DFT results

With HSE06, we obtain for Mg$_{3}$WO$_{6}$ (space group R$\bar{3}$, No. 148) a conventional cell volume (hexagonal axes) of 652.8 Å³ and a number of formula units Z of 6.